monoclinic RhAuGeSeS3 (C2/m) / DFT-HSE06 / volume of the conventional unit cell (28 atoms) 532.9 Å³ / volume per atom 19.03 Å³
HfCo4Al8 (I4/mmm) / DFT-PBEsol / volume of the unit cell (26 atoms) 350.6 Å³
MgZnSe2 (Pmc21) / PET-OMAD-S (machine-learned potential) / unit cell volume 194.1 Å³ / number of atoms in the cell 8
aluminum nitride (AlN) / SCAN+rVV10 / cell volume V 41.26 Å³ / number of atoms in the cell 4
cubic AgTa3 (Pm-3m) / DFT-PBEsol / unit cell volume (4 atoms) 69.36 Å³
trigonal NbTi (P3m1) / PET-OMat-S (machine-learned potential) / unit-cell volume (6 atoms) 108.4 Å³
tetragonal Sn2CuPtLa (P4/nmm) / DFT-r2SCAN / cell volume 221.6 Å³ / number of atoms in the cell 10
V6Bi3Sb (R3m) / PET-MAD-S 1.6 (machine-learned potential) / volume of the conventional unit cell (hexagonal axes, 30 atoms) 564.5 Å³
orthorhombic SnGaSbO6 (Pnc2) / DFT-r2SCAN / unit cell volume (36 atoms) 395.3 Å³
hexagonal AlZr4AsN2 (P-6m2) / SCAN / unit-cell volume (Z = 1) 128.8 Å³ / volume per atom 16.10 Å³
tetragonal SbAlPAs (I4_1md) / TM / cell volume (16 atoms) 314.9 Å³ / volume per atom 19.68 Å³
orthorhombic RhBa3 (Cmcm) / r²SCAN+rVV10 / cell volume V (16 atoms) 672.5 Å³
rhombohedral Sn3Ni8Mn5 (R-3m) / r²SCAN+rVV10 / volume of the unit cell (hexagonal axes) 634.1 Å³ / number of atoms in the cell 48 / volume per atom 13.21 Å³
Pd2AuTe6 (P-31m) / DFT-PBEsol / volume of the unit cell 218.9 Å³ / number of atoms in the cell 9
monoclinic SnCd2GeP3As (Pc) / DFT-PBEsol / unit-cell volume 391.8 Å³ / number of formula units Z 2 / volume per atom 24.49 Å³
silicon (Si) / PET-OMat-S (machine-learned potential) / unit cell volume (8 atoms) 163.3 Å³ / volume per atom 20.42 Å³
In4GaAlN6 (P3) / AM05 / unit cell volume (Z = 1) 168.7 Å³
orthorhombic Mn2Ca3O7 (Cmc2_1) / r²SCAN+U / cell volume V 531.4 Å³ / number of atoms in the cell 48 / volume per atom 11.07 Å³
ZrRhBi (F-43m) / DFT-r2SCAN / unit cell volume 262.9 Å³ / number of formula units Z 4
orthorhombic Ge4SnS3Se2 (Imm2) / PET-OMAD-S (machine-learned potential) / unit cell volume 429.0 Å³ / number of atoms in the cell 20 / volume per atom 21.45 Å³
orthorhombic NbCsB2O6 (Pmn2_1) / r²SCANh / volume of the conventional unit cell (20 atoms) 293.8 Å³
ScAlN2 (P4/nmm) / PET-MAD-S 1.6 (machine-learned potential) / cell volume 79.04 Å³ / number of formula units Z 2
monoclinic Sn2MgPbSeS3 (Cm) / DFT-PBEsol / cell volume 379.0 Å³ / number of atoms in the cell 16
monoclinic VTaS5 (Pm) / DFT (LDA) / cell volume V 136.1 Å³ / number of atoms in the cell 7